First-principles data

Fm-3m NbC(100) on I4/mmm In(110)
functional: r2SCAN+rVV10
work of separation: 1.07 J/m²
shortest distance across: 2.57 Å
contact potential: -0.379 eV

tetragonal VNi₃ (001)/rhombohedral cadmium cyanamide (011̄2) junction
functional: r2SCAN+rVV10
remark: this method failed a lab check: work of separation
work of separation: 2.08 J/m²